* CsLaMoO5 [#129]: GGA-PBE volume of the unit cell (16 atoms) 311.8 Å³, volume per atom 19.49 Å³
* Ba2SnGeO6 [#4]: HSE06 hybrid DFT unit-cell volume 356.6 Å³, number of formula units Z 2
* Hg5SnSe5Te [#25]: PET-OMAD-S (machine-learned potential) cell volume V 371.8 Å³, number of formula units Z 1, volume per atom 30.98 Å³
* ordered Cd0.5Zn0.5S [#115]: GGA-PBEsol unit cell volume (4 atoms) 87.33 Å³